MnCo5 (Cmmm)
functional: DFT (r2SCAN)
L* (CIELAB colour): 81
a*: 2
b* (CIELAB color): 2
chroma in the CIE L*a*b* colour space: 3